compound & space group & theory & result \\
\hline
In₃La & Pm3̄m & r²SCAN & conventional cell volume (Z = 1) 108.4 Å³ \\
RbInH₄ & I4₁/a & r2SCAN+rVV10 & volume of the conventional unit cell 429.4 Å³; number of formula units Z 4 \\